Calculated properties

formula & symmetry & system & theory & remark & result \\
\hline
PbSn₃O₈ & P2 & carriers: both & DFT-HSE06 & - & hole mass in HSE06, in the lightest direction 2.21 mₑ; hole mass in HSE06, in the heaviest direction 10.21 mₑ; assured density-of-states mass of the holes in HSE06 2.78 mₑ; complexity factor of the holes in HSE06 2.2; assured complexity factor of the holes in HSE06 1.0; least vertical distance from the holes' band to the next, near its edge, in HSE06 0.01 eV \\
Pt₅GaP & P4/mmm & -4.5% [110] uniaxial strain & r²SCAN+SOC & - & calculated band gap 0.00 eV \\
LaYBi & I4/mmm & - & r²SCAN+rVV10 & - & states at the Fermi level per eV per atom of its element (La 5d) 1.04; states at the Fermi level per eV per atom of its element (La 4f) 0.11; states at the Fermi level per eV per atom of its element (Y 4d) 0.90; states at the Fermi level per eV per atom of its element (Bi 6s) 0.004; states at the Fermi level per eV per atom of its element (Bi 6p) 0.053 \\
La₃HfSb₅ & P6₃/mcm & - & r²SCAN+rVV10 & - & energy of formation -1.22 eV/atom \\
Li₃TiPt₄ & I4/mmm & - & DFT-r2SCAN & - & permittivity at 633 nm (ε1) -14; permittivity at 633 nm (ε2) 20 \\
Tl₂Pt₂O₇ pyrochlore & - & - & DFT-r2SCAN & - & calculated least direct gap 1.04 eV \\
NbCrPt₆ & P6̄m2 & - & DFT-PBEsol & doubtful: two programs disagree under PBEsol & net moment 0.38 μB/atom \\
LiAg₂PbF₈ & P1 & - & DFT-HSE06 & - & sizes of the largest moments within atomic spheres (Ag) 0.57 μB; sizes of the largest moments within atomic spheres (F) 0.15 μB \\
Be(101̄0) on a monoclinic ZrO₂(111̄) substrate & - & - & r²SCAN+rVV10 & this method failed a lab check: work of separation & work of separation 1.28 J/m² \\
HfNi4Al3 & R-3m & - & DFT-r2SCAN & - & mean interband ε2 from 800 to 2500 nm 26 \\
InAlSe3 & Cmc21 & - & r²SCAN and r²SCAN+rVV10 & signs depend on the cell's orientation & ions' part of the Pockels coefficient (r23) -2.30 pm/V; ions' part of the Pockels coefficient (r33) -0.50 pm/V; ions' part of the Pockels coefficient (r13) -0.64 pm/V; ions' part of the Pockels coefficient (r42) 0.07 pm/V; ions' part of the Pockels coefficient (r51) 0.69 pm/V \\
Be₂SnSiAs₄ & I4̄ & Al_Be defect, Wyckoff 2c, x = 0, y = 0.5, z = 0.25 & DFT-HSE06 & further charges may be stable & transition level above valence band (+1/0) 1.29 eV; transition level below conduction band (+1/0) 0.03 eV \\
LaPS (100) surface & Pnma & top layer P, then LaS & DFT-r2SCAN & - & outer atoms move out from slab middle (P) -0.10 Å \\
La₂Ta₃Ge₄ & P2₁/c & - & DFT-r2SCAN & - & resistivity times mean free path along worst axis 35.2 ×10⁻¹⁶ Ω m² \\
W₂Ni₆Ru & C2/m & - & DFT-r2SCAN & - & volume 12.0 Å³/atom \\
La₂NiIr₃Sb₄ & P4̄m2 & - & DFT-r2SCAN & - & nearest neighbours (Ir–Sb) 2.61 Å; nearest neighbours (Ni–Sb) 2.63 Å; nearest neighbours (La–Ni) 3.40 Å \\
RbAg₅F₈ & C2/m & - & DFT-r2SCAN & - & energy of formation -1.47 eV/atom \\
Co₂PtNi & Pmmm & - & PBEsol+SOC & - & density of states within about 0.2 eV of the Fermi level 1.141 states/eV per atom; largest spin moment on one atom 1.719 μB; largest orbital moment on one atom, in size 0.093 μB \\
C₂N₂O & Cmce & - & HSE06+D3 & - & volume 18.0 Å³/atom \\
CdTeSe2 & C2/m & - & DFT (LDA) & doubtful & mean Fermi velocity 4.432 10⁵ m/s \\
Cu₂Al & Cmc2₁ & - & DFT-PBEsol & - & volume 12.7 Å³/atom \\
BaAt₂·2H₂O & C2/c & - & DFT-r2SCAN & - & electron mass (at 3° from c) 0.23 m_e; electron mass (along b) 0.24 m_e; electron mass (at 3° from the normal to the bc plane) 0.27 m_e \\
AcVO4 & I41/amd & - & DFT-r2SCAN & - & electron density of states mass 1.3 m_e; effective density of conduction states at 300 K 3.6e+19 per cm³; distance to the next conduction band 0.60 eV; hole mass 2.0 m_e; hole density of states mass 7.5 m_e; effective density of valence states at 300 K 5.1e+20 per cm³ \\
Mg₃Cu₂Zn₂P₄ & P3̄m1 & - & HSE06 with spin–orbit coupling & - & undoped carriers of each sign (300 K) 1.9e+18 per cm³; undoped carriers of each sign (600 K) 1.6e+19 per cm³; undoped carriers of each sign (900 K) 4e+19 per cm³ \\
LaY₂Au₂Zn₂Si₄ & Immm & - & DFT-r2SCAN & - & states at Fermi level with spin-orbit coupling 0.32 per eV per atom \\
P3221 SiO2(10-10) on P21 Te2O5(001) & - & - & r²SCAN+rVV10 with HSE06 band edges & - & valence offset (film less substrate) -1.16 eV; conduction offset (film less substrate) 3.37 eV \\
Ca₃YbN₂I₂ & P3m1 & - & DFT-r2SCAN & - & volume 22.5 Å³/atom \\
C₄H₁₂Cl₂FeO₄ & P2₁/c & - & r²SCAN+rVV10 and HSE06 & - & electronic permittivity 2.55; ionic permittivity 1.42; refractive index 1.60; birefringence 0.086; reflectance below the gap 0.053; electronic polarisability 17.8 Å³ per formula unit \\
CdZn₂S₂Te & Imm2 & Br_Te defect, 1-in-5 replacement & AM05 & doubtful: it includes the strain energy of another functional's geometry & substitution energy 0.19 eV \\
K₇Nb(SO₄)₆ & R3̄ & - & r²SCAN shifted to the HSE06 gap & - & onset of direct absorption at 1 per μm 4.51 eV; calculated onset above band gap 0.01 eV; onset of direct absorption at 10 per μm 4.82 eV; direct absorption at 589 nm 0.00 per μm; efficiency of an ideal solar cell 0.5 μm thick by direct absorption 0.0 % \\
Y₄Mo₄O₁₁ & Pbam & - & r²SCAN+U & - & electron density of states mass 7.0 m_e; effective density of conduction states at 300 K 4.7e+20 per cm³; distance to the next conduction band of its spin 0.00 eV; hole mass 5.2 m_e; hole density of states mass 6.6 m_e; effective density of valence states at 300 K 4.3e+20 per cm³ \\
CdIr₂Te₄ & Fd3̄m & - & HSE06 with spin-orbit coupling & - & band gap by HSE06 with spin-orbit coupling 0.74 eV; inversion energy by HSE06 (negative if inverted) 1.37 eV \\